First-principles data

According to r2SCAN+U, Ni8O9 (space group Immm, no. 71) has a volume of 9.5 Å³/atom.
At the r2SCAN level, Ba2Mn3FeAs4 (space group Pmma) shows a crystal density of 5.77 g/cm^3, an energy relative to competing phases of 30 meV/atom and an atomisation energy per atom of 3.87 eV per atom.
At the a learned potential, on a structure that the potential relaxed and DFT didn't level, As6Sc5 (space group P-3m1, no. 164) shows a mean atomic volume of the structure optimised with a machine-learned potential and not with DFT of 20.79 Å³/atom, a MLIP formation energy (MLIP-relaxed structure, no DFT relaxation) of -1.090 eV per atom and an energy relative to competing phases from a machine-learning potential, on a geometry optimized with the potential but not with DFT of 297 meV/atom.
At the PET-OMat-S (machine-learned potential) level, C2TiV (space group P4/mmm, no. 123) shows a polycrystalline shear modulus in the Voigt-Reuss-Hill approximation of 194.0 GPa, a Young's modulus (Voigt–Reuss–Hill average) of 472.7 GPa, a C11 of 528.0 GPa, a C12 of 175.7 GPa, a C13 of 130.9 GPa and a C33 of 587.6 GPa.
At the r2SCANh level, tetragonal ClLaO (space group P4/nmm, no. 129) shows a calculated energy band gap of 5.48 eV.
At the r2SCAN level, Sr2CuWO6 (space group I4/m) shows a calculated energy band gap of 0.76 eV.
According to Boltzmann equation in PET-MAD, on a structure that the potential relaxed and DFT didn't, In2Se3 (space group P21/m, no. 11) (temperature: 300) has a wave-like tunneling fraction of κ_L at 300 K from the Boltzmann transport equation with a machine learning potential of 8 %, a 4-phonon scattering normalised by total scattering for heat-transporting modes at 300 K (phonon Boltzmann equation, MLFF) of 12 % and a Λ at κ_cum/κ_L = 0.5 (MLP-based phonon BTE, 300 K) of 14.2 nm.
At the PBE+D3(BJ) level, a 2D sheet of GeI2LaY (space group R3m, no. 160) (2-layer) shows a cleavage energy E_cl of 0.26 J/m^2.